| crystal | space group | system | functional | remark | zero-phonon line energy E_ZPL for capture of a hole by the defect with charge +1 [eV] | lattice relaxation energy for hole capture by the +1 charge state [eV] | avg. phonon energy (h⁺ capture at q = +1) [meV] | HR factor S, lower limit (h⁺ capture, charge state +1) | classical barrier ΔEb for non-radiative hole capture in the +1 charge state [eV] | luminescence peak if a centre of charge +1 captures a hole radiatively [eV] |
|---|---|---|---|---|---|---|---|---|---|---|
| AgInGeTe4 | I-4 | Pr on Ag's site | r²SCAN+rVV10 with HSE06 band edges | further charges may be stable | 0.74 | 0.32 | 11 | 30.7 | 0.14 | 0.42 |